{"compound": "As1 La4 Se3", "space_group": "#139", "method": "r2SCAN+rVV10", "permittivity at 633 nm (ε1)": 2.0, "permittivity at 633 nm (ε2)": 1.9}
{"compound": "Fe17 Th2", "space_group": "#166", "method": "r²SCAN", "permittivity at 633 nm (ε1)": 0.15, "permittivity at 633 nm (ε2)": 24}
{"compound": "LuNiOsSi2", "space_group": "I-4m2", "method": "r²SCAN", "permittivity at 633 nm (ε1)": -4.7, "permittivity at 633 nm (ε2)": 21}
{"compound": "Cu1 Mg3 Ni2", "space_group": "#65", "method": "r²SCAN", "permittivity at 633 nm (ε1)": -5.4, "permittivity at 633 nm (ε2)": 15}
{"compound": "Ce1 Eu1 P2", "space_group": "#166", "method": "r2SCAN+rVV10", "permittivity at 633 nm (ε1)": 8.2, "permittivity at 633 nm (ε2)": 15}
{"compound": "Al1 Ga1 La1 Sc1", "space_group": "#216", "method": "r²SCAN", "permittivity at 633 nm (ε1)": -1.8, "permittivity at 633 nm (ε2)": 28}
{"compound": "Cu2ZrSi", "space_group": "Cmcm", "method": "r²SCAN", "permittivity at 633 nm (ε1)": 2.6, "permittivity at 633 nm (ε2)": 23}
{"compound": "Ge1 Sb4 Se3 Y8", "space_group": "#166", "method": "r2SCAN+rVV10", "permittivity at 633 nm (ε1)": 7.0, "permittivity at 633 nm (ε2)": 8.6}
{"compound": "As8 Cu1 Pt3", "space_group": "#148", "method": "r²SCAN", "permittivity at 633 nm (ε1)": 14, "permittivity at 633 nm (ε2)": 24}
{"compound": "Mg1 Sc1 Y4", "space_group": "#123", "method": "r²SCAN", "permittivity at 633 nm (ε1)": -0.39, "permittivity at 633 nm (ε2)": 16}
{"compound": "Mo1 Nb6 Ta5", "space_group": "#65", "method": "r²SCAN", "permittivity at 633 nm (ε1)": -1.3, "permittivity at 633 nm (ε2)": 16}
{"compound": "Ba1 Rh1 Sb2", "space_group": "#63", "method": "r2SCAN+rVV10", "permittivity at 633 nm (ε1)": -0.11, "permittivity at 633 nm (ε2)": 14}
{"compound": "Y2Ni4GaSn3", "space_group": "P-4m2", "method": "r²SCAN", "permittivity at 633 nm (ε1)": -2.7, "permittivity at 633 nm (ε2)": 12}
{"compound": "In1 Mo1 Nb2", "space_group": "#123", "method": "r²SCAN", "permittivity at 633 nm (ε1)": 12, "permittivity at 633 nm (ε2)": 28}
{"compound": "Mg1 Pd2 Y2", "space_group": "#71", "method": "r²SCAN", "permittivity at 633 nm (ε1)": -7.0, "permittivity at 633 nm (ε2)": 12}
{"compound": "Sr2InSbP", "space_group": "P21/m", "method": "r2SCAN+rVV10", "permittivity at 633 nm (ε1)": 9.0, "permittivity at 633 nm (ε2)": 8.6}
{"compound": "PrMnGe", "space_group": "P4/nmm", "method": "r²SCAN", "permittivity at 633 nm (ε1)": 6.6, "permittivity at 633 nm (ε2)": 22}
{"compound": "Al5 Ni1 Sc3", "space_group": "#189", "method": "r²SCAN", "permittivity at 633 nm (ε1)": -1.5, "permittivity at 633 nm (ε2)": 23}
{"compound": "Sb1 Te5", "space_group": "#10", "method": "r2SCAN+rVV10", "permittivity at 633 nm (ε1)": -28, "permittivity at 633 nm (ε2)": 24}
{"compound": "C1 Co2 Nd2 Si1", "space_group": "#71", "method": "r²SCAN", "permittivity at 633 nm (ε1)": 1.9, "permittivity at 633 nm (ε2)": 17}
{"compound": "Zr2TaFe", "space_group": "P4mm", "method": "r²SCAN", "permittivity at 633 nm (ε1)": -4.9, "permittivity at 633 nm (ε2)": 25}
{"compound": "Al7 Ir4 La3", "space_group": "#12", "method": "r²SCAN", "permittivity at 633 nm (ε1)": -3.2, "permittivity at 633 nm (ε2)": 22}
{"compound": "Ga2 In7 Sn2", "space_group": "#12", "method": "r²SCAN", "permittivity at 633 nm (ε1)": -41, "permittivity at 633 nm (ε2)": 20}
{"compound": "Ga1 Hf1 Pd6", "space_group": "#123", "method": "r²SCAN", "permittivity at 633 nm (ε1)": 7.6, "permittivity at 633 nm (ε2)": 34}
{"compound": "ThSi2-type barium digermanide", "space_group": "#141", "method": "r²SCAN", "permittivity at 633 nm (ε1)": -2.2, "permittivity at 633 nm (ε2)": 9.9}
{"compound": "Au2 Ba2 Cu1", "space_group": "#12", "method": "r²SCAN", "permittivity at 633 nm (ε1)": -5.2, "permittivity at 633 nm (ε2)": 12}
{"compound": "Rh4 Ru1 Ti5", "space_group": "#123", "method": "r²SCAN", "permittivity at 633 nm (ε1)": 7.4, "permittivity at 633 nm (ε2)": 16}
{"compound": "Ag1 Bi3 Pd12", "space_group": "#123", "method": "r²SCAN", "permittivity at 633 nm (ε1)": -6.8, "permittivity at 633 nm (ε2)": 36}
{"compound": "Cu1 Ga1 Nb1", "space_group": "#139", "method": "r²SCAN", "permittivity at 633 nm (ε1)": 5.3, "permittivity at 633 nm (ε2)": 21}
{"compound": "Al1 La1 N1 Pt1", "space_group": "#129", "method": "r²SCAN", "permittivity at 633 nm (ε1)": 1.6, "permittivity at 633 nm (ε2)": 4.7}
{"compound": "MgSn2", "space_group": "Fddd", "method": "r²SCAN", "permittivity at 633 nm (ε1)": -33, "permittivity at 633 nm (ε2)": 37}
{"compound": "Cr1 Ti1 W2", "space_group": "#216", "method": "r²SCAN", "permittivity at 633 nm (ε1)": 3.3, "permittivity at 633 nm (ε2)": 27}